Crystal; Space group; Functional; Calculated bandgap Eg for a single spin orientation [eV]
Sr3Mn2ScO9; P-3m1, no. 164; HSE06 hybrid DFT; 3.18